Simulation summary

ordered In0.6Al0.4N (space group #119) by PET-OMat-S (machine-learned potential) -> conventional cell volume 273.7 Å³, number of atoms in the cell 20